Calculated properties

trigonal Bi$_{2}$Ti$_{2}$O$_{7}$ (space group P3$_{2}$) was studied in r²SCANh, where its cell volume (66 atoms) equals 852.7 Å³.
PbSnSSe (space group Pmm2) was studied in PET-OMAD-S (machine-learned potential), where its cell volume V equals 106.1 Å³ and its number of atoms in the cell equals 4.
rhombohedral BiScO$_{3}$ (space group R3c) was studied in GGA-PBEsol, where its volume of the unit cell (hexagonal axes) equals 404.5 Å³ and its number of atoms in the cell equals 30.
trigonal NiCuSb$_{2}$ (space group P-3m1) was studied in r²SCAN, where its conventional cell volume (4 atoms) equals 73.02 Å³.
Within PET-OMAD-S (machine-learned potential), cubic Na$_{3}$OCl (space group Pm-3m) is found to have a volume of the conventional unit cell (5 atoms) of 90.35 Å³.
cubic Al$_{3}$BN$_{4}$ (space group P-43m) was studied in GGA-PBEsol, where its unit cell volume equals 73.86 Å³ and its number of formula units Z equals 1.
cubic Ti$_{3}$Si (space group Pm-3m) was studied in GGA-PBEsol, where its unit cell volume equals 60.45 Å³, its number of atoms in the cell equals 4 and its volume per atom equals 15.11 Å³.
Within r²SCAN+U, cubic Cu$_{3}$Co$_{3}$Te$_{2}$O$_{12}$ (space group I2$_{1}$3) is found to have a unit cell volume of 881.6 Å³ and a number of formula units Z of 4.